AgCuAl2Te4 (space group I-42m), interstitial H | r2SCAN+rVV10 with HSE06 band edges | (+/-) defect level above the top of the valence band: 0.43 eV | (+/-) defect level below the bottom of the conduction band: 1.06 eV
rhombohedral gallium aluminum oxide (Ga3AlO6) (space group #148), Cl on the O site, 18f (0.01, 0.7, 0.12) | r2SCAN with HSE06 band edges | (+/0) defect level above the top of the valence band: 5.25 eV | donor ionization energy (+/0): 0.02 eV
triclinic lanthanum zirconium oxide (La4Zr3O12) (space group #1), F on the O site, Wyck. 1a, frac. coords. 0.66 0.49 0.18 | HSE06 | (+/0) defect level above the top of the valence band: 4.63 eV | donor ionization energy (+/0): 0.84 eV | acceptor ionization energy (0/-): 5.46 eV | (0/-) defect level below the bottom of the conduction band: 0.01 eV
HfZrO4 (hafnium zirconate) (space group #7), Al on the Hf site complexed with Sr on the Hf site, chemically ordered alloy | PBE0 (remark: the host may rearrange around Al_Hf–Sr_Hf(0); the host may rearrange around Al_Hf–Sr_Hf(-1)) | acceptor ionization energy (0/-): 1.15 eV
orthorhombic distrontium silicide, Si self-interstitial | HSE06 | (2+/+) defect level above the top of the valence band: 0.24 eV | (2+/+) defect level below the bottom of the conduction band: 0.58 eV | (-/2-) defect level above the top of the valence band: 0.78 eV | (-/2-) defect level below the bottom of the conduction band: 0.04 eV
Ca2Sb2S5 (space group P21/c), Sb on S's site, site 4e at 0.12 0.19 0.06 | HSE06 | (2+/+) defect level above the top of the valence band: 0.08 eV | (2+/+) defect level below the bottom of the conduction band: 2.06 eV | (+/0) defect level above the top of the valence band: 0.62 eV | donor ionization energy (+/0): 1.52 eV | acceptor ionization energy (0/-): 0.91 eV | (0/-) defect level below the bottom of the conduction band: 1.23 eV
thortveitite (Sc2Si2O7) (space group C2/m), interstitial Sc | r2SCAN with HSE06 band edges (remark: further charges may be stable) | (3+/2+) defect level above the top of the valence band: 3.51 eV | (3+/2+) defect level below the bottom of the conduction band: 2.88 eV | (2+/+) defect level above the top of the valence band: 4.63 eV | (2+/+) defect level below the bottom of the conduction band: 1.75 eV
orthorhombic Zn4CdSe4S (space group #44), missing S atom | r2SCAN with HSE06 band edges (remark: further charges may be stable) | (2+/0) defect level above the top of the valence band: 0.89 eV | (2+/0) defect level below the bottom of the conduction band: 1.40 eV
hexagonal MoWTe2Se2 (space group #187), Nb on the W site | HSE06 | acceptor ionization energy (0/-): 0.07 eV | (0/-) defect level below the bottom of the conduction band: 0.98 eV
HfSiO4 (space group I41/amd), Si on Hf's site next to Si on Hf's site | PBE0 | (3+/2+) defect level above the top of the valence band: 0.79 eV | (2+/+) defect level above the top of the valence band: 1.26 eV | (+/0) defect level above the top of the valence band: 1.40 eV | (0/2-) defect level above the top of the valence band: 4.44 eV
beta-trisilicon tetranitride, P on the Si site complexed with P on the Si site | PBE0 (remark: some electrons of P_Si–P_Si(-4) may be the host's own; P_Si–P_Si(-4) may not be converged) | (2-/4-) defect level above the top of the valence band: 5.79 eV
rhombohedral GaGeTe (gallium germanium telluride) (space group #166), I on the Te site | DD-RSH-CAM (remark: further charges may be stable) | (+/-) defect level above the top of the valence band: 0.90 eV | (+/-) defect level below the bottom of the conduction band: 0.09 eV
AgGaS2 (space group Pna21), Ga on Ag's site | r2SCAN with HSE06 band edges (remark: further charges may be stable) | (2+/0) defect level above the top of the valence band: 1.46 eV | (2+/0) defect level below the bottom of the conduction band: 0.92 eV
SrSb2F12 (space group P-1), interstitial F | r2SCAN+rVV10 with HSE06 band edges | acceptor ionization energy (0/-): 4.08 eV | (0/-) defect level below the bottom of the conduction band: 3.16 eV
Hf7ZrO16 (space group P1), Al on Zr's site | r2SCAN with HSE06 band edges (remark: further charges may be stable) | (+/-) defect level above the top of the valence band: 1.09 eV | (+/-) defect level below the bottom of the conduction band: 4.82 eV
bixbyite scandium sesquioxide, Mo interstitial | r2SCAN with HSE06 band edges (remark: further charges may be stable) | (+/0) defect level above the top of the valence band: 4.12 eV | donor ionization energy (+/0): 1.58 eV
trigonal YF3 (yttrium(III) fluoride) (space group #165), Y self-interstitial | DD-RSH-CAM | acceptor ionization energy (0/-): 11.29 eV | (0/-) defect level below the bottom of the conduction band: 2.16 eV
cubic Zn4P6N12S (space group #217), missing N atom | r2SCAN with HSE06 band edges (remark: further charges may be stable) | (2-/3-) defect level above the top of the valence band: 5.76 eV | (2-/3-) defect level below the bottom of the conduction band: 0.07 eV
skutterudite Co2Ge3Te3 (space group #148), I on the Te site, 18f (0.02, 0.18, 0.33) | r2SCAN with HSE06 band edges (remark: further charges may be stable) | (+/0) defect level above the top of the valence band: 1.08 eV | donor ionization energy (+/0): 0.02 eV
CuAu-ordered GaInP2, missing In atom | r2SCAN with HSE06 band edges | (3+/+) defect level above the top of the valence band: 0.32 eV | (3+/+) defect level below the bottom of the conduction band: 1.44 eV | (+/2-) defect level above the top of the valence band: 0.89 eV | (+/2-) defect level below the bottom of the conduction band: 0.87 eV | (2-/3-) defect level above the top of the valence band: 1.15 eV | (2-/3-) defect level below the bottom of the conduction band: 0.60 eV
2H-SiC (space group P63mc), P on C's site | HSE06 (remark: further charges may be stable) | (+/0) defect level above the top of the valence band: 3.11 eV | donor ionization energy (+/0): 0.05 eV [lab value: SiC (4H, P63mc): defect level below the conduction band = 53 meV (for P, donor, dopant activation energy, ion-implanted); SiC (6H, P63mc): defect level below the conduction band = 0.085 eV (for P, donor, shallower of two levels)]
ilmenite-type TiSnO3 (space group R-3), interstitial H | HSE06 | (+/0) defect level above the top of the valence band: 1.28 eV | donor ionization energy (+/0): 0.61 eV | acceptor ionization energy (0/-): 1.70 eV | (0/-) defect level below the bottom of the conduction band: 0.19 eV
monoclinic InGaZnO4 (indium gallium zinc oxide) (space group #10), antisite Ga on the Zn sublattice complexed with a missing In atom, chemically ordered alloy | PBE0 (remark: the host may rearrange around Ga_Zn–v_In(+1); Ga_Zn–v_In can rearrange into a lower defect) | (+/-) defect level above the top of the valence band: 1.38 eV
cubic Y2O3 (space group Ia-3), F on O's site next to a vacancy of O | PBE0 (remark: F_O–v_O(-1) has rearranged away from the named sites) | acceptor ionization energy (0/-): 5.54 eV | (-/2-) defect level above the top of the valence band: 5.87 eV